Calculated properties

La4Sc in R-3m, at 2 GPa by r2SCAN+D3(BJ)-ATM => electronic density of states near the Fermi level (within about 0.2 eV) 1.448 states/eV per atom
intermetallic Mg4Ag3In in P4/mmm, #123 by LDA => electronic density of states near the Fermi level (within about 0.2 eV) 0.273 states/eV per atom
intermetallic RhCu in I41/amd, #141 by BLYP => electronic density of states near the Fermi level (within about 0.2 eV) 1.485 states/eV per atom, mean carrier speed at the Fermi energy 1.951 10⁵ m/s
TiVNb2N2 (titanium vanadium niobium nitride) in Imm2, #44, constrained to the TiVMo2N2 lattice by r2SCAN+SOC => electronic density of states near the Fermi level (within about 0.2 eV) 0.679 states/eV per atom
intermetallic Sr2Zn2Al in Immm, #71 by PBEsol => electronic density of states near the Fermi level (within about 0.2 eV) 0.593 states/eV per atom, G_H 22.54 GPa, VRH Young's modulus 56.08 GPa, ν_H 0.244, speed of sound (longitudinal, polycrystalline) 3.915 km s⁻¹, transverse elastic wave velocity in the polycrystal 2.278 km s⁻¹
intermetallic SrMgZnGa2 in I-4m2, #119, ε_biax = +1.5% in the (110) plane by HISS => electronic density of states near the Fermi level (within about 0.2 eV) 0.400 states/eV per atom, strain energy 3.362 meV per atom, mean in-plane stress (negative in compression) 1.425 GPa
Fe2ZnAl in I-4m2, (100) surface, 5.4 Å film by r²SCAN => electronic density of states near the Fermi level (within about 0.2 eV) 0.627 states/eV per atom, maximum site-projected spin moment 2.945 μ_B
intermetallic ScAlGa in I4/mmm, #139 by rVV10 => electronic density of states near the Fermi level (within about 0.2 eV) 0.526 states/eV per atom